Computed values

K₂SrNi(NO₂)₆ [Fm3̄, cubic] was studied in DFT-HSE06, where its theoretical least direct gap equals 3.84 eV.
Within DFT-HSE06, Ca(NH₃)₂(BH₄)₂ [Pbcn, orthorhombic] is found to have a theoretical least direct gap of 7.17 eV and a theoretical band gap with spin-orbit coupling of 7.17 eV.
Within DFT-HSE06, NaFe₂Mo₃O₁₂ (sodium iron molybdenum oxide) [P1̄, triclinic] is found to have a theoretical least direct gap of 0.96 eV.
Within DFT-HSE06, BaCdSn₂F₈ (barium cadmium tin fluoride) [P2/m, monoclinic] is found to have a theoretical least direct gap of 4.19 eV, a theoretical band gap with spin-orbit coupling of 3.84 eV and a theoretical least direct gap with spin-orbit coupling of 4.16 eV.